Calculated properties

hybrid DFT (HSE06) predicts that monoclinic AgHgCl4 (P2_1/c, #14) has a calculated min. direct gap of 1.49 eV and a bandgap calculated with spin–orbit coupling (SOC) of 1.30 eV.

HSE12 gives tetragonal HfZrNi2Si4 (P4mm, #99) a calculated bandgap energy of 0.00 eV.

r2SCAN+U gives TiGeVO6 (P-421m) a calculated min. direct gap of 1.26 eV.

r2SCAN+rVV10 gives the NbB2(0001) [P6/mmm]/CaZn2P2(0001) [P-3m1] interface a d_min (film–substrate) of 2.57 angstrom and a dipole potential step across the interface of 0.732 eV.

r2SCAN+U shifted to the HSE06 gap predicts that FeSn(BO3)2 (P-1) has a n(0) of 1.84, an optical permittivity ε_opt of 3.37, a n at 589 nm of 1.86, a static electronic birefringence of 0.090, an optical anisotropy Δn (589 nm) of 0.095 and a reciprocal dispersive power of 43.

DFT (r2SCAN) gives tetragonal FeNi5As (P4/mmm, #123) a largest spin magnetic moment in an atom-centered sphere of 3.32 Bohr magnetons.

DFT (r2SCAN) predicts that YNiCu2Ga (Imm2) has a 4s orbital population per Ga atom (occupied states) of 1.3, a Ga 4s-band center vs. EF (occupied states) of -6.78 eV, a 4p orbital population per Ga atom (occupied states) of 2.6 and a Ga 4p-band center vs. EF (occupied states) of -3.29 eV.

DFT (r2SCAN) gives trigonal Hf2N2S (P-3m1, #164) (temp. 600 K) a κph of 6.5 W/(m K), a κL (isotopically pure) of 6.5 W/(m K), a lattice thermal conductivity at a grain size of 100 nm of 4.7 W/(m K), a thermal diffusivity α (lattice only) of 2.4 mm²/s, a CV of 2.71 MJ/(m³ K) and an anharmonic phonon linewidth as a percentage of phonon frequency (weighted by heat capacity) of 2.3.

DFT (r2SCAN) gives rhombohedral TiSbS2 (R-3m, #166) a real part of the dielectric function at 633 nm of -5.5 and an imaginary dielectric function ε2(633 nm) of 11.

DFT (r2SCAN) gives the XPS O 1s signal of cubic nickel oxide (reference: IrO2, in space group 136) a binding energy EB (E_VBM = 0) of 529.21 eV, a core-level shift (CLS) of -0.79 eV, an initial-state term of the binding energy shift ΔEB of -1.82 eV and a final-state screening contribution to the chemical shift of 1.02 eV.

DFT (r2SCAN) gives the (111) surface of In3AlO6 (Ia-3) a surface ionization potential of 6.21 eV.

DFT (r2SCAN) predicts that orthorhombic Co5Ir (Cmmm, #65) has a hyperbolic bandwidth of 0.00 eV and an average interband ε₂ between 800 and 2500 nm of 40.

r2SCAN with HSE06 band edges gives interstitial O in Hf3TiO8 (I-42m) (in the growth that favours it most) a ΔHf (EF = E_VBM + Eg/2) of 2.56 eV.

hybrid DFT (HSE06) predicts that Ti on Al's site in Ca3Al2Si3O12 (Ia-3d) has an ε(+1/0) − Ev of 3.60 eV, an Ec − ε(+1/0) of 3.46 eV, an ε(0/−1) − Ev of 6.12 eV and an Ec − ε(0/−1) of 0.95 eV.

DFT (r2SCAN) gives trigonal PdPt7Cu4 (P-3m1, #164) an average volume per atom of 14.2 Å^3/atom.

r2SCAN+U predicts that CoSO4·H2O (C2/c) has a magnitude of CQ(H) of 0.223 MHz, a max. NQR freq. (H) of 0.171 MHz, an EFG tensor eigenvalue Vzz for S of -1.25 ×10²¹ V/m², an EFG asymmetry parameter η at the S site of 0.98, a magnitude of CQ(S) of 2.10 MHz and a max. NQR freq. (S) of 1.21 MHz.